Simulation summary

| Crystal | Space group | Functional | Magnetic moment [μB/formula unit] |
|---|---|---|---|
| Na4V2O7 | C2/m | PBE+U | 0.00 |